- LiAg2VS3Se in Cm, No. 8: PBEsol cell volume 412.7 Å³, number of atoms in the cell 16
- CuTiS2 in P-3m1, No. 164: PET-OMat-S (machine-learned potential) unit cell volume 61.50 Å³, number of atoms in the cell 4, volume per atom 15.37 Å³
- YPd2Si in Pnma, No. 62: r2SCAN cell volume (16 atoms) 280.4 Å³
- Be2GeSiN4 in I-4, No. 82: r2SCAN unit cell volume (16 atoms) 140.5 Å³
- GaGe2Si4As in R3m, No. 160: r2SCAN conventional cell volume (hexagonal axes) 512.6 Å³, number of formula units Z 3
- BaHfP2 in R-3m: r2SCAN unit-cell volume (hexagonal axes) 294.9 Å³, number of formula units Z 3, volume per atom 24.58 Å³
- Co4Ag3 in I4/mmm, No. 139: PBEsol unit-cell volume 184.4 Å³, number of atoms in the cell 14
- Ca2SnS4 in Cmmm, No. 65: r2SCAN+rVV10 unit-cell volume 348.6 Å³, number of formula units Z 2, volume per atom 24.90 Å³